Simulation summary

## Sn2InI5 (space group I4/mcm)
r²SCAN+rVV10 results
electron density-of-states effective mass: 0.88 m_0
minimum directional electron effective mass: 0.22 m_0
energy separation to the next conduction band at the CBM: 1.02 eV
valence-band DOS effective mass: 2.31 m_0
hole effective mass in the lightest direction: 0.68 m_0
hole effective mass in the heaviest direction: 0.81 m_0

## InSBr (space group Pmmn)
DFT-r2SCAN results
electron density-of-states effective mass: 0.89 m_0
minimum directional electron effective mass: 0.36 m_0
heaviest principal electron mass: 0.89 m_0
energy separation to the next conduction band at the CBM: 0.02 eV
valence-band DOS effective mass: 2.24 m_0
hole effective mass in the lightest direction: 0.42 m_0

## LiGe2N3 (space group Cmc21)
DFT-r2SCAN results
electron density-of-states effective mass: 0.32 m_0
minimum directional electron effective mass: 0.27 m_0
heaviest principal electron mass: 0.36 m_0
energy separation to the next conduction band at the CBM: 1.97 eV
valence-band DOS effective mass: 4.13 m_0
hole effective mass in the lightest direction: 1.15 m_0

## CsVBr3 (space group P63/mmc)
r²SCAN+U+rVV10 results
electron density-of-states effective mass: 4.37 m_0
smallest splitting between the lowest and next conduction bands near the conduction band minimum: 0.00 eV
minimum directional electron effective mass: 4.31 m_0
heaviest principal electron mass: 4.50 m_0
energy separation to the next conduction band at the CBM: 0.11 eV
valence-band DOS effective mass: 13.10 m_0

## Tl2FeBrF4 (space group P4/mmm)
DFT-r2SCAN results
electron density-of-states effective mass: 24.28 m_0
minimum directional electron effective mass: 32.49 m_0
energy separation to the next conduction band at the CBM: 0.19 eV
valence-band DOS effective mass: 4.98 m_0
hole effective mass in the lightest direction: 0.90 m_0
energy separation between the highest and second-highest valence bands at the VBM k-point: 0.00 eV

## SnSr2 (space group Pnma)
r²SCAN+rVV10 results
electron density-of-states effective mass: 0.32 m_0
minimum directional electron effective mass: 0.12 m_0
heaviest principal electron mass: 0.61 m_0
energy separation to the next conduction band at the CBM: 0.65 eV
valence-band DOS effective mass: 0.81 m_0
hole effective mass in the lightest direction: 0.19 m_0

## GaZnTlSe4 (space group I-4)
DFT-r2SCAN results
electron density-of-states effective mass: 0.15 m_0
minimum directional electron effective mass: 0.12 m_0
heaviest principal electron mass: 0.26 m_0
energy separation to the next conduction band at the CBM: 1.78 eV
m*_DOS of holes (r2SCAN): 1.30 m_0
hole effective mass in the lightest direction: 0.62 m_0

## ScSbO4 (space group Cmmm)
DFT-r2SCAN results
electron density-of-states effective mass: 0.39 m_0
minimum directional electron effective mass: 0.328 m_0
heaviest principal electron mass: 0.583 m_0
energy separation to the next conduction band at the CBM: 2.92 eV
valence-band DOS effective mass: 1.764 m_0
hole effective mass in the lightest direction: 1.633 m_0

## cubic MnTlCl3
r²SCAN+rVV10 results
electron density-of-states effective mass: 2.74 m_0
minimum directional electron effective mass: 1.25 m_0
heaviest principal electron mass: 1.25 m_0
energy separation to the next conduction band at the CBM: 0.28 eV
valence-band DOS effective mass: 13.66 m_0
hole effective mass in the lightest direction: 2.56 m_0

## Cu2SrO2 (space group I41/amd)
DFT-r2SCAN results
electron density-of-states effective mass: 0.451 m_0
minimum directional electron effective mass: 0.429 m_0
heaviest principal electron mass: 0.546 m_0
energy separation to the next conduction band at the CBM: 0.08 eV
valence-band DOS effective mass: 3.391 m_0
hole effective mass in the lightest direction: 1.396 m_0

## CuAgI2 (space group Pccm)
DFT-r2SCAN results
electron density-of-states effective mass: 0.24 m_0
minimum directional electron effective mass: 0.24 m_0
heaviest principal electron mass: 0.25 m_0
energy separation to the next conduction band at the CBM: 1.31 eV
valence-band DOS effective mass: 1.45 m_0
hole effective mass in the lightest direction: 0.95 m_0

## ZnSrO2 (space group Pnma)
DFT-r2SCAN results
electron density-of-states effective mass: 0.344 m_0
minimum directional electron effective mass: 0.31 m_0
heaviest principal electron mass: 0.392 m_0
energy separation to the next conduction band at the CBM: 1.68 eV
valence-band DOS effective mass: 7.079 m_0
hole effective mass in the lightest direction: 0.841 m_0

## CdHgO2 (space group R-3m)
r²SCAN+rVV10 results
electron density-of-states effective mass: 0.35 m_0
minimum directional electron effective mass: 0.24 m_0
heaviest principal electron mass: 0.43 m_0
energy separation to the next conduction band at the CBM: 4.21 eV
valence-band DOS effective mass: 5.71 m_0
hole effective mass in the lightest direction: 0.98 m_0

## Pt2NiK2Te4 (space group Fmmm)
r²SCAN+rVV10 results
electron density-of-states effective mass: 0.76 m_0
minimum directional electron effective mass: 0.34 m_0
heaviest principal electron mass: 0.68 m_0
energy separation to the next conduction band at the CBM: 1.10 eV
valence-band DOS effective mass: 0.98 m_0
hole effective mass in the lightest direction: 0.41 m_0

## GaTeI (space group Pnnm)
r²SCAN+rVV10 results
electron density-of-states effective mass: 0.99 m_0
minimum directional electron effective mass: 0.23 m_0
heaviest principal electron mass: 1.26 m_0
energy separation to the next conduction band at the CBM: 0.16 eV
valence-band DOS effective mass: 2.11 m_0
hole effective mass in the lightest direction: 0.38 m_0

## PbBaSi2O6 (space group Cmcm)
DFT-r2SCAN results
electron density-of-states effective mass: 1.50 m_0
minimum directional electron effective mass: 0.64 m_0
heaviest principal electron mass: 2.04 m_0
energy separation to the next conduction band at the CBM: 0.58 eV
valence-band DOS effective mass: 8.11 m_0
hole effective mass in the lightest direction: 1.37 m_0

## rhombohedral AlLaO3 (space group R-3c)
DFT-r2SCAN results
electron density-of-states effective mass: 1.19 m_0
minimum directional electron effective mass: 0.76 m_0
heaviest principal electron mass: 0.78 m_0
energy separation to the next conduction band at the CBM: 0.00 eV
valence-band DOS effective mass: 5.71 m_0
hole effective mass in the lightest direction: 1.63 m_0

## GaLu3O6 (space group Cmc21)
DFT-r2SCAN results
electron density-of-states effective mass: 0.41 m_0
minimum directional electron effective mass: 0.39 m_0
heaviest principal electron mass: 0.44 m_0
energy separation to the next conduction band at the CBM: 1.38 eV
valence-band DOS effective mass: 6.43 m_0
hole effective mass in the lightest direction: 0.98 m_0

## ScOBr (space group Pmmn)
r²SCAN+D4 results
electron density-of-states effective mass: 3.41 m_0
smallest splitting between the lowest and next conduction bands near the conduction band minimum: 0.31 eV
minimum directional electron effective mass: 0.80 m_0
energy separation to the next conduction band at the CBM: 0.38 eV
valence-band DOS effective mass: 5.19 m_0
minimum energy spacing between the highest and second-highest valence bands near the band edge: 0.00 eV

## AlPbI5 (space group I-4)
r²SCAN+rVV10 results
electron density-of-states effective mass: 2.88 m_0
minimum directional electron effective mass: 0.08 m_0
heaviest principal electron mass: 11.75 m_0
energy separation to the next conduction band at the CBM: 0.34 eV
valence-band DOS effective mass: 3.12 m_0
hole effective mass in the lightest direction: 0.12 m_0

## wurtzite MgS
r²SCAN+rVV10 results
electron density-of-states effective mass: 0.28 m_0
minimum directional electron effective mass: 0.28 m_0
heaviest principal electron mass: 0.29 m_0
energy separation to the next conduction band at the CBM: 1.28 eV
valence-band DOS effective mass: 1.80 m_0
hole effective mass in the lightest direction: 0.57 m_0

## MoSeS (space group P-6m2)
r²SCAN+D4 results
electron density-of-states effective mass: 1.95 m_0
smallest splitting between the lowest and next conduction bands near the conduction band minimum: 0.92 eV
minimum directional electron effective mass: 0.42 m_0
energy separation to the next conduction band at the CBM: 0.97 eV
valence-band DOS effective mass: 0.85 m_0
minimum energy spacing between the highest and second-highest valence bands near the band edge: 0.38 eV

## Ge3Te2Br2 (space group R-3m)
r²SCAN+rVV10 results
electron density-of-states effective mass: 2.02 m_0
minimum directional electron effective mass: 0.29 m_0
heaviest principal electron mass: 1.93 m_0
energy separation to the next conduction band at the CBM: 0.64 eV
valence-band DOS effective mass: 0.48 m_0
hole effective mass in the lightest direction: 0.25 m_0

## demicheleite-(Br) (BiSBr) (space group Pnma)
DFT-r2SCAN results
electron density-of-states effective mass: 1.37 m_0
lowest eigenvalue of the electron effective-mass tensor at the r2SCAN level: 0.28 m_0
heaviest principal electron mass: 1.21 m_0
energy separation to the next conduction band at the CBM: 0.34 eV
valence-band DOS effective mass: 2.52 m_0
hole effective mass in the lightest direction: 1.01 m_0